[r2SCAN+U+rVV10] tetragonal Fr2MnCl4 [I4/mmm, no. 139]: number of 3d electrons per manganese atom in filled states = 5.2, mean energy of the filled manganese 3d states measured from the valence band edge = -2.56 eV, number of 3p electrons per chlorine atom in filled states = 5.7, mean energy of the filled chlorine 3p states measured from the valence band edge = -1.69 eV
[r2SCAN+rVV10] monoclinic ordered Rb0.5K1.5AuBi [Pm, no. 6]: number of 4p electrons per rubidium atom in filled states = 6.0, mean energy of the filled rubidium 4p states measured from the valence band edge = -12.09 eV, number of 3p electrons per potassium atom in filled states = 6.0, mean energy of the filled potassium 3p states measured from the valence band edge = -14.86 eV, number of 5d electrons per gold atom in filled states = 9.8, mean energy of the filled gold 5d states measured from the valence band edge = -3.60 eV
[r2SCAN+rVV10] triclinic C10H10Br4Cl2N2O2U [P-1, no. 2]: number of 4p electrons per bromine atom in filled states = 5.4, mean energy of the filled bromine 4p states measured from the valence band edge = -0.68 eV, number of 3p electrons per chlorine atom in filled states = 5.0, mean energy of the filled chlorine 3p states measured from the valence band edge = -2.88 eV
[r2SCAN+rVV10] rhombohedral CaYbPBr [R3m, no. 160]: number of 5d electrons per ytterbium atom in filled states = 1.5, number of 4f electrons per ytterbium atom in filled states = 13.8, centre of gravity of the occupied Yb 4f states with respect to the Fermi energy = -0.12 eV, number of 3p electrons per phosphorus atom in filled states = 4.4, centre of gravity of the occupied P 3p states with respect to the Fermi energy = -2.68 eV, number of 4p electrons per bromine atom in filled states = 5.5